{"formula": "Zr3O3N2", "sg": "Cmcm", "xc": "HSE06", "theoretical band gap [eV]": 4.08}
{"formula": "Au2Co2TeO6", "sg": "C2/m", "case": "on the lattice of Ag2Co2TeO6", "xc": "PBEsol+DMFT", "theoretical band gap [eV]": 0.46}
{"formula": "Al5AuNiLa", "sg": "Imm2", "xc": "r²SCAN", "theoretical band gap [eV]": 0.00}
{"formula": "V4CuLi3O12", "sg": "C2", "xc": "an optimally tuned hybrid with spin-orbit coupling", "theoretical band gap [eV]": 2.08}
{"formula": "rutile TiO2", "sg": "P42/mnm", "xc": "HISS", "theoretical band gap [eV]": 4.10, "experiment": "band gap 3.05 eV (rutile, 298 K)"}
{"formula": "HfCdGeO5", "sg": "C2/c", "xc": "r²SCAN", "theoretical band gap [eV]": 3.14}
{"formula": "Pb2Si3", "sg": "C2/m", "xc": "HSE06", "theoretical band gap [eV]": 0.00}
{"formula": "Sn2Pd8Pt", "case": "(001)-oriented film, film thickness ~12 Å, plane indexed on the ordered lattice, Ni replacing the outermost Pd atoms", "xc": "HSE06", "theoretical band gap [eV]": 0.00}
{"formula": "HfZnAl2", "sg": "Cmmm", "xc": "HSE03+SOC", "theoretical band gap [eV]": 0.00}
{"formula": "Lu2Ba2O5", "sg": "P4/mmm", "case": "under an applied pressure of 20 GPa", "xc": "DD-r2SCANH", "theoretical band gap [eV]": 4.06}
{"formula": "C4H5BrN2O", "sg": "P-1", "case": "under an applied pressure of 1 GPa", "xc": "HSE06+D3(BJ)", "theoretical band gap [eV]": 4.95}
{"formula": "LaAlSeS", "sg": "Pm", "xc": "DD-r2SCANH", "theoretical band gap [eV]": 1.34}
{"formula": "InRuCoHf", "sg": "F-43m", "xc": "HSE06", "theoretical band gap [eV]": 0.00}
{"formula": "TaNiSi", "sg": "F-43m", "case": "at 10 GPa", "xc": "PBEsol", "theoretical band gap [eV]": 0.00}
{"formula": "CuPdSrAsSb", "sg": "P4/nmm", "xc": "vdW-DF", "theoretical band gap [eV]": 0.00}
{"formula": "RuHfZnO6", "sg": "P42nm", "xc": "r²SCAN", "theoretical band gap [eV]": 0.00}
{"formula": "Al2Ga2InP5", "sg": "I-4m2", "case": "-4.5% biaxial strain parallel to (001), zero out-of-plane strain", "xc": "PBEsol", "theoretical band gap [eV]": 1.00}
{"formula": "ZrZnAg", "sg": "I4mm", "xc": "HSE06", "theoretical band gap [eV]": 0.00}
{"formula": "MoTiN", "sg": "P4/nmm", "xc": "PBEsol", "theoretical band gap [eV]": 0.00}
{"formula": "YbSr4F10", "sg": "I4/mmm", "xc": "HSE06", "theoretical band gap [eV]": 2.24}
{"formula": "AlGa5N3As3", "sg": "P3m1", "case": "-2.4% (0001) biaxial strain", "xc": "BEEF-vdW", "theoretical band gap [eV]": 0.00}
{"formula": "Bi2Ge3O9", "sg": "P63/m", "xc": "r2SCAN+D3(BJ)", "theoretical band gap [eV]": 3.60}
{"formula": "MoGaInO6", "sg": "P42nm", "xc": "HSE06", "theoretical band gap [eV]": 2.43}
{"formula": "Al5PtCu4", "sg": "P4/mmm", "case": "lattice fixed to that of Ir4PtAl5", "xc": "HSE06", "theoretical band gap [eV]": 0.00}